Calculated properties

Calculations on the 121Sb Mössbauer spectrum of Sb3O2F5 in P2/c with r2SCAN+rVV10 yield an average isomer shift relative to InSb of -5.69 mm/s.
With LDA, we obtain for Zn2GaAl2 in P-3m1, no. 164 an electronic DOS in a window of about ±0.2 eV centered on the Fermi energy of 0.362 states/eV per atom.